crystal & symmetry & functional & remark & result \\
\hline
Mo5RuCuAl & Pmm2, no. 25 & HSE & - & unit-cell volume 115.4 Å³; number of atoms in the cell 8 \\
V2NiPd5 & I4/mmm, no. 139 & SevenNet-l3i5 (machine-learned potential) & - & cell volume V 229.1 Å³; number of atoms in the cell 16 \\
IrPd4Zn5 & P4/mmm, no. 123 & PET-MAD-S 1.6 (machine-learned potential) & - & cell volume 138.4 Å³; number of formula units Z 1; volume per atom 13.84 Å³ \\
Pb4MgS5 & R-3m & HISS & - & volume of the unit cell (hexagonal axes) 735.9 Å³; number of formula units Z 3; volume per atom 24.53 Å³ \\
SrPd2In & P63/mmc & GGA-PBEsol & - & conventional cell volume 183.8 Å³; number of atoms in the cell 8 \\
CrAsO4 & Pnma, no. 62 & r²SCAN+rVV10 & - & unit cell volume 265.0 Å³; number of atoms in the cell 24; volume per atom 11.04 Å³ \\
Ti3MoSi4 & Pm & PET-MAD-S 1.6 (machine-learned potential) & - & cell volume V (Z = 1) 115.7 Å³ \\
CaZrFe4 & F-43m & GGA-PBEsol & - & cell volume (24 atoms) 343.5 Å³ \\
Pb2SnCd2Se5 & R3m, no. 160 & GGA-PBEsol & - & volume of the unit cell (hexagonal axes) 760.1 Å³; number of atoms in the cell 30 \\
LaYNi4In2 & P-6m2 & r²SCAN+rVV10+SOC & - & unit cell volume (8 atoms) 147.6 Å³ \\
CaLa2O4 & Fd-3m, no. 227 & HSE & - & unit-cell volume (56 atoms) 1039 Å³; volume per atom 18.56 Å³ \\
YMn2Cu & R3m, no. 160 & r²SCAN & - & unit cell volume (hexagonal axes, Z = 3) 197.1 Å³; volume per atom 16.43 Å³ \\
Hf2TiRu3Fe3Ge3 & Imm2, no. 44 & GGA-PBEsol & - & conventional cell volume 325.0 Å³; number of formula units Z 2 \\
Ga2PSb & R3m, no. 160 & PET-MAD-S 1.6 (machine-learned potential) & - & cell volume (hexagonal axes) 293.2 Å³; number of formula units Z 3 \\
Fr9BiSb2 & Immm & r²SCAN & - & unit cell volume (24 atoms) 1286 Å³ \\
MoIr3Co2 & C2/m, no. 12 & HSE & doubtful & cell volume V (12 atoms) 164.3 Å³; volume per atom 13.69 Å³ \\
NaGdTiO4 & P4/nmm & r²SCAN & - & unit cell volume (14 atoms) 175.6 Å³ \\
CdZnTe2 & R3m & r²SCAN & - & volume of the conventional unit cell (hexagonal axes) 382.0 Å³; number of atoms in the cell 12 \\
Cs4Rb2SbP & P-6m2, no. 187 & N12 & - & volume of the conventional unit cell 391.4 Å³; number of formula units Z 1 \\
Fe4CoSn2 & R-3m, no. 166 & MACE-MPA-0 (machine-learned potential) & - & cell volume (hexagonal axes) 292.5 Å³; number of formula units Z 3 \\
HfTiO4 & Cmmm & HSE & - & unit cell volume 137.0 Å³; number of atoms in the cell 12 \\
MoReS4 & C2/m, no. 12 & optB88-vdW & - & volume of the unit cell (24 atoms) 438.3 Å³ \\
RePd5Sn & P4/mmm, no. 123 & PET-OMat-S (machine-learned potential) & - & unit cell volume 118.7 Å³; number of atoms in the cell 7 \\
Pt2Si3 & P63/mmc, no. 194 & GGA-PBEsol & - & unit cell volume (10 atoms) 158.0 Å³ \\